K4CuV5O15Cl in P4 was studied in DFT-r2SCAN, where its m_e* (DOS) equals 11 m_0, its 300 K effective density of conduction-band states N_C equals 9.1e+20 per cm³, its ΔE to next CB (same spin) equals 0.04 eV, its exchange splitting between the conduction band minima of the two spin channels equals 0.02 eV, its effective mass (holes) equals 1.9 m_0 and its density of states effective mass of holes equals 4.1 m_0. Within r2SCAN+rVV10, C15H11NO2S in P-1 is found to have a m_e* (DOS) of 8.5 m_0, a 300 K effective density of conduction-band states N_C of 6.2e+20 per cm³, a gap to the next-higher conduction band of 0.14 eV, an effective mass (holes) of 12 m_0, a density of states effective mass of holes of 10 m_0 and an effective density of states for holes at T = 300 K of 8.4e+20 per cm³. Within DFT-r2SCAN, RbLaMo2O8 in P4/nnc is found to have a m_e* (DOS) of 5.8 m_0, a 300 K effective density of conduction-band states N_C of 3.5e+20 per cm³, a gap to the next-higher conduction band of 0.00 eV, an effective mass (holes) of 2.8 m_0, a density of states effective mass of holes of 5.8 m_0 and an effective density of states for holes at T = 300 K of 3.5e+20 per cm³. ScKFr2Cl6 in Fm-3m was studied in r2SCAN+rVV10, where its m_e* (DOS) equals 9.2 m_0, its 300 K effective density of conduction-band states N_C equals 7.1e+20 per cm³, its gap to the next-higher conduction band equals 0.00 eV, its effective mass (holes) equals 3.2 m_0, its density of states effective mass of holes equals 11 m_0 and its effective density of states for holes at T = 300 K equals 9.5e+20 per cm³. Within DFT-r2SCAN, AgGaO5Se in C2/c is found to have a m_e* (DOS) of 0.34 m_0, a 300 K effective density of conduction-band states N_C of 5.1e+18 per cm³, a gap to the next-higher conduction band of 1.75 eV, an effective mass (holes) of 3.7 m_0, a density of states effective mass of holes of 3.7 m_0 and an effective density of states for holes at T = 300 K of 1.8e+20 per cm³. Within DFT-r2SCAN, Sr3NaSbO6 in R-3c is found to have a m_e* (DOS) of 0.41 m_0, a 300 K effective density of conduction-band states N_C of 6.6e+18 per cm³, a gap to the next-higher conduction band of 1.51 eV, an effective mass (holes) of 3.0 m_0, a density of states effective mass of holes of 5.8 m_0 and an effective density of states for holes at T = 300 K of 3.5e+20 per cm³. Within DFT-r2SCAN, Np2Li3KS6 in C2/m is found to have a m_e* (DOS) of 14 m_0, a 300 K effective density of conduction-band states N_C of 1.4e+21 per cm³, a ΔE to next CB (same spin) of 0.00 eV, an effective mass (holes) of 2.1 m_0, a density of states effective mass of holes of 2.8 m_0 and an effective density of states for holes at T = 300 K of 1.2e+20 per cm³. Within r2SCAN+rVV10, KCeGaS4 in P21/m is found to have a m_e* (DOS) of 24 m_0, a 300 K effective density of conduction-band states N_C of 3e+21 per cm³, a gap to the next-higher conduction band of 0.00 eV, an effective mass (holes) of 0.61 m_0, a density of states effective mass of holes of 1.0 m_0 and an effective density of states for holes at T = 300 K of 2.6e+19 per cm³. Within DFT-r2SCAN, Na2BaMgP2O8 in P-3 is found to have a m_e* (DOS) of 0.47 m_0, a 300 K effective density of conduction-band states N_C of 8e+18 per cm³, a gap to the next-higher conduction band of 1.47 eV, an effective mass (holes) of 4.3 m_0, a density of states effective mass of holes of 8.5 m_0 and an effective density of states for holes at T = 300 K of 6.2e+20 per cm³. VMgY2O6 in R-3 was studied in r2SCAN+U, where its m_e* (DOS) equals 7.8 m_0, its 300 K effective density of conduction-band states N_C equals 5.5e+20 per cm³, its ΔE to next CB (same spin) equals 0.00 eV, its exchange splitting between the conduction band minima of the two spin channels equals 0.72 eV, its effective mass (holes) equals 8.8 m_0 and its density of states effective mass of holes equals 12 m_0. YRbO2 in R-3m was studied in DFT-r2SCAN, where its m_e* (DOS) equals 1.3 m_0, its 300 K effective density of conduction-band states N_C equals 3.9e+19 per cm³, its gap to the next-higher conduction band equals 2.44 eV, its effective mass (holes) equals 2.2 m_0, its density of states effective mass of holes equals 9.6 m_0 and its effective density of states for holes at T = 300 K equals 7.4e+20 per cm³. Within DFT-r2SCAN, Cs3Te2OF10 in I4/mmm is found to have a m_e* (DOS) of 6.2 m_0, a 300 K effective density of conduction-band states N_C of 3.9e+20 per cm³, a ΔE to next CB (same spin) of 3.48 eV, an effective mass (holes) of 7.7 m_0, a density of states effective mass of holes of 7.0 m_0 and an effective density of states for holes at T = 300 K of 4.7e+20 per cm³. Within r2SCAN+U, FeSr4SbO8 in Cmmm is found to have a m_e* (DOS) of 12 m_0, a 300 K effective density of conduction-band states N_C of 1.1e+21 per cm³, a ΔE to next CB (same spin) of 0.12 eV, an effective mass (holes) of 6.8 m_0, a density of states effective mass of holes of 7.6 m_0 and an effective density of states for holes at T = 300 K of 5.2e+20 per cm³. Within r2SCAN+U+rVV10, RbMnAuCl6 in C2 is found to have a m_e* (DOS) of 7.5 m_0, a 300 K effective density of conduction-band states N_C of 5.2e+20 per cm³, a ΔE to next CB (same spin) of 3.54 eV, an exchange splitting between the conduction band minima of the two spin channels of 0.01 eV, an effective mass (holes) of 26 m_0 and a density of states effective mass of holes of 14 m_0. Within DFT-r2SCAN, Rb2Li5B7O14 in Ama2 is found to have a m_e* (DOS) of 0.62 m_0, a 300 K effective density of conduction-band states N_C of 1.2e+19 per cm³, a gap to the next-higher conduction band of 0.15 eV, an effective mass (holes) of 9.1 m_0, a density of states effective mass of holes of 8.6 m_0 and an effective density of states for holes at T = 300 K of 6.3e+20 per cm³. Sc2MnSe2S2 in Cm was studied in DFT-r2SCAN, where its m_e* (DOS) equals 1.3 m_0, its 300 K effective density of conduction-band states N_C equals 3.9e+19 per cm³, its ΔE to next CB (same spin) equals 0.26 eV, its effective mass (holes) equals 0.53 m_0, its density of states effective mass of holes equals 0.65 m_0 and its effective density of states for holes at T = 300 K equals 1.3e+19 per cm³.